Calculated properties

Ag2KBr3 (No. 59)
functional: r²SCAN+rVV10
energy above hull: 33 meV/atom
cohesive energy: 2.87 eV/atom
density: 4.88 g/cm³

Ta4TiB10 (No. 12)
functional: r2SCAN
net moment: 0.00 μB per atom

trigonal MgCl2(0001)/cubic BeS(110) interface
functional: r²SCAN+rVV10
work of separation: 0.166 J/m²
shortest distance across: 3.47 Å
interface dipole: -0.0375 eV

Hg3Li8 (No. 166)
functional: r2SCAN
states at Fermi level with spin-orbit coupling: 0.37 per eV per atom

Pd4Zr3Hf (No. 6)
functional: r2SCAN
absorption of a small sphere in water (400 to 700 nm): 18 μm²/μm³
absorption of a small sphere in water (700 to 1350 nm): 5.3 μm²/μm³

ScBiO4(100) slab (No. 65), outermost layer O, subsurface BiScO2
functional: r2SCAN
surface energy: 1.57 J/m²

LiCsCN2 (No. 13), K_{Cs}, at the chemical potential limit most favorable to the defect
functional: r²SCAN with HSE06 band edges
formation energy with Fermi level in mid gap: 0.22 eV

Ga4RuNi3 (No. 123)
functional: r2SCAN
mean Bader basin volume (Ni): 12.2 Å³
mean Bader basin volume (Ru): 16.0 Å³
mean Bader basin volume (Ga): 11.6 Å³

MnSr6O8 (No. 225)
functional: r²SCAN+U
theoretical band gap: 2.20 eV

ZnBa4O(100) slab (No. 63)
functional: r2SCAN
surface energy: 0.30 J/m²

In2ScBiO6 (No. 146)
functional: r2SCAN
gap slope with pressure: 27.2 meV/GPa
theoretical gap slope with log volume: -4.16 eV
hydrostatic bulk modulus: 153 GPa

ScRhGa3 (Pm-3m)
functional: r2SCAN
states at the Fermi level: 0.40 per eV per atom

CuY2O4 (No. 64)
functional: HSE06
volume: 12.5 Å³ per atom

AuSe2 (P21/m)
functional: r2SCAN
colour CIELAB (L*): 75
colour CIELAB (a*): 0.00
colour CIELAB (b*): 2
colour CIELAB (C*): 2

TiTaW14 (Cmmm)
functional: r2SCAN
volume: 16.0 Å³ per atom

BeHg3Se4 (No. 121)
functional: HSE06
theoretical least direct gap: 0.80 eV